First-principles data

Ga2PdNiTi2Li2 (P-4m2)
functional: r²SCAN
effective mass of holes in the a–b plane: 1.2 mₑ
m_h* along c: 1.6 mₑ

C16H26Cl4N2O8Pt (P-1)
functional: r²SCAN+rVV10
hole effective mass along [100]: 2.0 mₑ

AcBa2TlF8 (I-4m2)
functional: r²SCAN
effective mass of holes in the a–b plane: 2.9 mₑ

Np2YNa3S6 (C2/m)
functional: r²SCAN
b-axis hole mass m_h,b: 0.92 mₑ
hole effective mass along [100]: 0.96 mₑ
hole effective mass perpendicular to the ab plane: 25 mₑ